First-principles data

| compound | symmetry | method | result |
|---|---|---|---|
| Sm-Pt-Ag compound Sm$_{2}$Pt$_{2}$Ag | P4/mbm | DFT-PBE | unit cell volume 229.1 Å³; number of formula units Z 2 |
| rock salt CsCl | - | DFT (LDA) | conventional cell volume 304.4 Å³; number of formula units Z 4 |
| Ca-Rh-Ga compound Ca$_{4}$RhGa$_{3}$ | Pmm2 | DFT-PBEsol | cell volume (Z = 1) 196.6 Å³ |
| MgPd2PtN3F3 | Pm | PET-MAD-S 1.6 (machine-learned potential) | cell volume V 128.4 Å³; number of atoms in the cell 10; volume per atom 12.84 Å³ |
| Nb$_{2}$CH$_{2}$ | P-3m1 | DFT-PBEsol | unit cell volume 45.50 Å³; number of formula units Z 1 |
| Ca$_{3}$Ag$_{3}$As$_{2}$Sb | P-62m | MACE-MPA-0 (machine-learned potential) | unit-cell volume 206.0 Å³; number of atoms in the cell 9 |
| TlRuTeO$_{6}$ | P-31c | DFT-r2SCAN | volume of the conventional unit cell 289.4 Å³; number of atoms in the cell 18 |
| Pb$_{2}$ZnS$_{3}$ (lead zinc sulfide) | C2/m | SevenNet-l3i5 (machine-learned potential) | unit cell volume (Z = 2) 295.4 Å³ |
| Cd$_{5}$HgS$_{5}$Te | P3m1 | DFT-r2SCAN | unit-cell volume (12 atoms) 324.9 Å³ |
| Sr-Pd-Cu-Zn compound Sr$_{4}$PdCuZn$_{2}$ | P-6m2 | PET-OMat-S (machine-learned potential) | unit cell volume 270.5 Å³; number of formula units Z 1 |
| Ba-Tl-Sn compound BaTlSn | P3m1 | DFT-r2SCAN | unit cell volume (3 atoms) 108.5 Å³; volume per atom 36.16 Å³ |
| WMoS$_{3}$Se | P3m1 | PBE+D3(BJ) | conventional cell volume 107.6 Å³; number of atoms in the cell 6 |
| PbGe2O6 | P-31m | r²SCANh | unit-cell volume 95.67 Å³; number of formula units Z 1 |
| Y-Sc-Au-Ga compound YScAu$_{2}$Ga$_{2}$ | C2/m | r²SCAN+D3(BJ)-ATM | unit-cell volume (Z = 2) 232.0 Å³ |
| NbRhCoCu | F-43m | DFT (LDA) | cell volume V 206.5 Å³; number of formula units Z 4 |
| Zr-Al-Cd compound Zr$_{4}$AlCd | P-6m2 | PET-OMAD-S (machine-learned potential) | unit cell volume 124.0 Å³; number of formula units Z 1 |